First-principles data

## CeF6Rb3 in P21/c
r2SCAN+U results
magnetisation: 0.053 T

## Se4SnY6 in Cmcm
r2SCAN+rVV10 results
magnetisation: 0.038 T
spin polarisation at Fermi level: -11 %

## Br2Cu3O4Sr2 in I4/mmm
DFT-r2SCAN results
magnetisation: 0.058 T

## Np3Rb3Se8Th in C2/m
r2SCAN+rVV10 results
magnetisation: 0.27 T

## CoNi4Ti5 in P4/mmm
DFT-r2SCAN results
magnetisation: 0.097 T
spin polarisation at Fermi level: -15 %

## Br6MnNa3 in C2/c
r2SCAN+U+rVV10 results
magnetisation: 0.16 T

## MnScSe3 in R-3
DFT-r2SCAN results
magnetisation: 0.41 T
spin polarisation at Fermi level: 100 %

## GaNi2O4 in Fd-3m
DFT-r2SCAN results
magnetisation: 0.51 T
spin polarisation at Fermi level: 100 %